Simulation summary

r2SCAN+rVV10 predicts that C10H20O6 [P21, no. 4] has a mean Bader basin volume (C) of 7.3 Å³, a mean Bader basin volume (H) of 5.7 Å³ and a mean Bader basin volume (O) of 15.2 Å³.
r2SCAN+rVV10 predicts that GaSb [P42/mnm] has a mean Bader basin volume (Ga) of 21.4 Å³ and a mean Bader basin volume (Sb) of 38.7 Å³.
r2SCAN+rVV10 predicts that Rb2CdUTe4 (rubidium cadmium uranium telluride) [P2/m, no. 10] has a mean Bader basin volume (Rb) of 29.9 Å³, a mean Bader basin volume (Cd) of 20.9 Å³, a mean Bader basin volume (U) of 23.1 Å³ and a mean Bader basin volume (Te) of 47.5 Å³.
r²SCAN gives Cs3RuF7 (cesium ruthenium fluoride) [P4/mbm, no. 127] a mean Bader basin volume (Cs) of 34.8 Å³, a mean Bader basin volume (Ru) of 10.3 Å³ and a mean Bader basin volume (F) of 15.8 Å³.
r2SCAN+rVV10 predicts that Ba3GdTiS6 (barium gadolinium titanium sulfide) [R-3c, no. 167] has a mean Bader basin volume (Ba) of 26.1 Å³, a mean Bader basin volume (Gd) of 17.7 Å³, a mean Bader basin volume (Ti) of 9.8 Å³ and a mean Bader basin volume (S) of 29.7 Å³.
r²SCAN predicts that MgAg6Sb (magnesium silver antimonide) [P4/mmm, no. 123] has a mean Bader basin volume (Mg) of 6.4 Å³, a mean Bader basin volume (Ag) of 19.7 Å³ and a mean Bader basin volume (Sb) of 22.6 Å³.
r2SCAN+rVV10 predicts that C12H14Cl2O4 [C2/c, no. 15] has a mean Bader basin volume (C) of 8.3 Å³, a mean Bader basin volume (H) of 6.9 Å³, a mean Bader basin volume (O) of 15.3 Å³ and a mean Bader basin volume (Cl) of 30.8 Å³.
r²SCAN gives Li3Cd2Cl7 (lithium cadmium chloride) [Cmc21, no. 36] a mean Bader basin volume (Li) of 4.0 Å³, a mean Bader basin volume (Cd) of 15.9 Å³ and a mean Bader basin volume (Cl) of 30.8 Å³.
r²SCAN predicts that Sc2Mo2C3 [C2/m] has a mean Bader basin volume (Sc) of 10.1 Å³, a mean Bader basin volume (Mo) of 16.0 Å³ and a mean Bader basin volume (C) of 13.1 Å³.
r²SCAN predicts that HfNi7As2 (hafnium nickel arsenide) [I4/mmm, no. 139] has a mean Bader basin volume (Hf) of 12.1 Å³, a mean Bader basin volume (Ni) of 12.4 Å³ and a mean Bader basin volume (As) of 15.6 Å³.
r²SCAN predicts that Y3Ni7Si4 (yttrium nickel silicide) [C2/m, no. 12] has a mean Bader basin volume (Y) of 13.7 Å³, a mean Bader basin volume (Ni) of 14.3 Å³ and a mean Bader basin volume (Si) of 15.6 Å³.
r2SCAN+rVV10 predicts that Cs2SnBr4Cl2 [C2/m] has a mean Bader basin volume (Cs) of 37.4 Å³, a mean Bader basin volume (Sn) of 13.8 Å³, a mean Bader basin volume (Br) of 36.6 Å³ and a mean Bader basin volume (Cl) of 32.1 Å³.
r2SCAN+rVV10 gives Ba2OS [Pnma] a mean Bader basin volume (Ba) of 29.5 Å³, a mean Bader basin volume (O) of 22.6 Å³ and a mean Bader basin volume (S) of 37.2 Å³.
r2SCAN+U predicts that SrV13O18 [P1] has a mean Bader basin volume (Sr) of 18.8 Å³, a mean Bader basin volume (V) of 8.2 Å³ and a mean Bader basin volume (O) of 11.9 Å³.
r²SCAN gives Ba2NF [Fd-3m, no. 227] a mean Bader basin volume (Ba) of 27.0 Å³, a mean Bader basin volume (N) of 20.7 Å³ and a mean Bader basin volume (F) of 16.8 Å³.
r2SCAN+U gives GdVF6 (gadolinium vanadium fluoride) [Fm-3m, no. 225] a mean Bader basin volume (Gd) of 15.0 Å³, a mean Bader basin volume (V) of 7.8 Å³ and a mean Bader basin volume (F) of 16.9 Å³.